Formula, Symmetry, System, Functional, Remark, Result
Ni2Ag2Sn3, #38, -, GGA-PBEsol, -, average DOS within approximately ±0.2 eV of the Fermi level 0.524 states/eV per atom
HgSO4, Pmn21, -, r²SCAN, -, largest thickness-shear coupling k² 11.2 %; largest effective transverse piezoelectric coefficient of a clamped film 0.80 C m⁻²; energy-harvesting figure of merit FOM_max 6.1 GPa
PdPt4, #71, -, r²SCAN, -, volume scaling exponent of the magnetic moment 9.21; B 247 GPa
Li2BeSiTe4, #1, -, r²SCAN, -, directional harmonic mean hole mass ⟨1/m_h*⟩⁻¹ 0.648 mₑ
Ge2TeSe, R3m, -, HSE, -, computed lowest direct bandgap 1.01 eV; computed E_gap with SO coupling 0.63 eV
TcBe3, P4/mmm, -, r²SCAN, the magnetic order is undecided, largest local moment 0.28 Bohr magnetons; μ_0M 0.00 T; magnitude of the spin polarization at the Fermi level 0.00 %; E(lowest non-FM order) − E(FM) -3 meV per magnetic atom
MgCo2V2O8, #12, "Ge on the vanadium site, 1 in 4", r2SCAN+rVV10, -, computed widest DOS gap near the Fermi level E_F 0.444 eV; computed HOMO-LUMO gap 0.000 eV
InGa2BN4, #160, -, r²SCAN, -, lowest optical phonon frequency at Γ (imaginary shown as negative) 41.31 cm-1
LiCoN, #62, -, r²SCAN, -, average Bader volume of Li 3.3 Å³; average Bader volume of Co 13.4 Å³; average Bader volume of N 13.5 Å³
cubic BAs, F-43m, +3% uniaxial strain along [001], GGA-PBEsol, -, lowest optical phonon frequency at Γ (imaginary shown as negative) 676.2 cm-1
Li6TeO6, #148, -, r²SCAN, -, percentage lattice strain Δa/a at 1% volume dilatation 0.28; % change in c per 1% change in cell volume 0.44
MgGa3, #221, -, vdW-DF3-opt2, -, cell volume per atom 18.3 Å³/atom